Calculated properties

## amorphous Hf0.36Al0.35Zr0.29O0.951N0.583
r2SCAN+rVV10 results
remark: a learned potential made the glass; this method failed its lab check; its conductivities tend to be low
Allen-Feldman thermal conductivity at 100 K: 0.394 W m-1 K-1
Allen-Feldman thermal conductivity at 150 K: 0.561 W m-1 K-1
Allen-Feldman thermal conductivity at 200 K: 0.691 W m-1 K-1
Allen-Feldman thermal conductivity at 250 K: 0.788 W m-1 K-1
Allen-Feldman thermal conductivity at 400 K: 0.951 W m-1 K-1
Allen-Feldman thermal conductivity at 500 K: 1.00 W m-1 K-1